Calculated properties

1. FrNa2SbS4 (I-42m), Si substituting for Sb, 1 in 4: BEEF-vdW net magnetic moment of the simulation cell (spin only) 0.999 Bohr magnetons, maximum spin magnetic moment on a single atom 0.147 Bohr magnetons
2. Y4RuIr3 (I4/mmm): r2SCAN orbital-resolved DOS at EF for Y 4d (eV⁻¹ per Y atom) 0.21, orbital-resolved DOS at EF for Ru 4d (eV⁻¹ per Ru atom) 0.36, orbital-resolved DOS at EF for Ir 5d (eV⁻¹ per Ir atom) 0.37